Formula & Symmetry & Case & Functional & Remark & Result \\
\hline
(001) AuRbBr4 surface & P21/c, No. 14 & 8.7 Å film & sX-LDA & - & surface electron affinity 5.54 eV \\
SnPbBaO4 & Cmcm, No. 63 & - & SevenNet-0 (machine-learned potential) & - & min. optical phonon freq. at Γ (imag. as negative) -130.8 cm⁻¹ \\
In2Ag3Ca & C2/m, No. 12 & - & r²SCAN & - & stiffness matrix element C44 21.9 GPa; stiffness matrix element C55 22.4 GPa; stiffness matrix element C66 24.9 GPa; stiffness matrix element C15 0.5 GPa; stiffness matrix element C25 -14.4 GPa; stiffness matrix element C35 15.3 GPa \\
Ni2Bi3Sb3O14 & C2, No. 5 & - & r²SCAN+U & - & largest local moment 1.72 μB; μ_0M_s 0.00 T; energy gain of the FM state over the most stable alternative spin configuration -2 meV per magnetic atom \\
ZnRhHfMg & F-43m, No. 216 & - & r²SCAN & - & nearest-neighbour Hf–Rh distance 2.78 Å; nearest-neighbour Hf–Zn distance 2.78 Å; nearest-neighbour Mg–Rh distance 2.78 Å \\
HfCa4N4 & P-1, No. 2 & - & r²SCAN & - & distance to the convex hull 0.0 meV atom⁻¹; energy of cohesion 5.11 eV atom⁻¹; crystallographic density Dx 4.34 g/cc; DFT+SOC formation energy -1.353 eV atom⁻¹ \\
ordered Mg0.75Zn0.25O & P4/mmm, No. 123 & zinc interstitial (Zn(i)) & r²SCAN with HSE06 band edges & further charges may be stable & ZPL energy for hole capture by the +1 charge state 3.72 eV; structural relaxation energy after a defect of charge +1 captures a hole 0.85 eV; mean phonon energy Eph for capture of a hole by the +1 charge state 74 meV; lower bound to the Huang-Rhys S factor for hole capture at a centre in charge state +1 11.5; classical barrier for nonradiative hole capture in charge state +1 2.43 eV; peak emission energy Eem for hole capture at charge +1 (if radiative) 2.87 eV \\
SrMgF4 & P21 & - & LAK & - & enthalpy of formation -4.12 eV atom⁻¹ \\
Ni2Ca3H9 & P-3m1, No. 164 & - & r²SCAN & - & magnetic moment per atom 0.00 Bohr magnetons per atom \\
Al4CuCoIr2 & C222, No. 21 & - & PBEsol & - & min. optical phonon freq. at Γ (imag. as negative) 91.04 cm⁻¹ \\
Pu2O2(CN2) & P-3m1 & - & r²SCAN shifted to the HSE06 gap & - & long-wavelength refractive index 2.15; electronic part of the relative permittivity (εel) 4.62; refractive index n (λ = 589 nm) 2.25; Δn(λ → ∞) 0.175; double refraction for 589 nm light 0.132; Abbe no. 11 \\
UCo2 & Fd-3m & - & MACE-MPA-0 (machine-learned potential) & - & min. optical phonon freq. at Γ (imag. as negative) 55.61 cm⁻¹ \\